Simulation summary

CaPtP₂ (space group P2/m, #10)
functional: r²SCAN
resistivity × MFP, worst axis: 129 ×10⁻¹⁶ Ω m²

Au12Zn3In (space group P4/mmm)
functional: r²SCAN
resistivity × MFP, worst axis: 11.9 ×10⁻¹⁶ Ω m²

IrBe₂ (space group Cmcm, #63)
functional: r²SCAN
resistivity × MFP, worst axis: 19.2 ×10⁻¹⁶ Ω m²

Ca2TiRuO6 (space group P21/c)
functional: r²SCAN
resistivity × MFP, worst axis: 32.8 ×10⁻¹⁶ Ω m²
degree of transport spin polarisation: -100 %

YPt4ZnAl2 (space group R-3m)
functional: r²SCAN
resistivity × MFP, worst axis: 34.3 ×10⁻¹⁶ Ω m²

Ti₂FeB₂ (space group P4/mbm, #127)
functional: r²SCAN
resistivity × MFP, worst axis: 36.9 ×10⁻¹⁶ Ω m²

Rb₂TlCdBr₆ (space group P2₁/c, #14)
functional: r2SCAN+rVV10
resistivity × MFP, worst axis: 83.0 ×10⁻¹⁶ Ω m²

Zr4BN2 (space group Cmcm)
functional: r²SCAN
resistivity × MFP, worst axis: 35.1 ×10⁻¹⁶ Ω m²

Sc₃Fe₈Al (space group R3m, #160)
functional: r²SCAN
resistivity × MFP, worst axis: 44.4 ×10⁻¹⁶ Ω m²

Sr₂Ag₃Au₂ (space group C2/m, #12)
functional: r²SCAN
resistivity × MFP, worst axis: 27.8 ×10⁻¹⁶ Ω m²

Pd15PtBi4 (space group P4/mmm)
functional: r²SCAN
resistivity × MFP, worst axis: 57.1 ×10⁻¹⁶ Ω m²

Zn₂InAl (space group R3̄m, #166)
functional: r²SCAN
resistivity × MFP, worst axis: 15.5 ×10⁻¹⁶ Ω m²